Simulation summary

| crystal | space group | system | method | result |
|---|---|---|---|---|
| TiNb5Ir2 | P-4m2 | - | r2SCAN meta-GGA | states at Fermi level with spin-orbit coupling 0.53 per eV per atom; cohesive energy with spin-orbit coupling 6.69 eV/atom |
| Ba₃Mg₂Cu₂As₄ | P-3m1 | - | HSE03 | theoretical band gap 0.66 eV |
| Bi₃GaTe₆ | P2₁/c | - | r2SCAN+rVV10 | density 7.01 g/cm³; energy above competing phases 7 meV/atom; cohesive energy 2.86 eV/atom |
| NaBiMn₂Cl₈ | P2/m | - | HSE06 hybrid DFT | theoretical least direct gap 4.03 eV; theoretical band gap with spin-orbit coupling 3.07 eV |
| NiCN₂ | R-3m | -4.5% biaxial strain in the (0001) plane, other dimensions held | r2SCAN meta-GGA | net magnetic moment 0.00 μB/atom |
| NiO2F2 | P-1 | +2.4% uniaxial strain along [010], other dimensions held | r2SCAN+rVV10 | lowest optical phonon at the zone centre (negative if imaginary) 158.9 cm⁻¹ |
| Na₃Sr₂SbO₆ | Fddd | - | HSE06 hybrid DFT | theoretical band gap 4.35 eV |
| SrNiS₂ | P4/nmm | - | r2SCAN meta-GGA | volume 20.3 Å³/atom |
| Cu₂TiSeTe₂ | Cmc2₁ | - | BEEF-vdW | theoretical band gap 0.00 eV |
| La₅Zn₂Sn₅ | C2/m | - | r2SCAN meta-GGA | elastic constant (C11) 114 GPa; elastic constant (C12) 38.0 GPa; elastic constant (C13) 27.6 GPa; elastic constant (C22) 106 GPa; elastic constant (C23) 42.1 GPa; elastic constant (C33) 73.8 GPa |
| CsAgAu₂Se₂ | C2/m | v_Au×, 36-atom cell | mTASK | theoretical gap between filled and empty levels 0.000 eV |
| Ti₄SiC₂ | Cmcm | - | r2SCAN meta-GGA | permittivity at 633 nm (ε1) 9.9; permittivity at 633 nm (ε2) 16 |